1. BiSc4SbN (Cmcm): DFT (r2SCAN) elastic shear modulus 43.6 GPa, Young's modulus E 112 GPa, Poisson's coefficient ν 0.28, D_calc 6.05 g/cm^3, B 85.9 GPa, elastic anisotropy index Aᵁ 1.0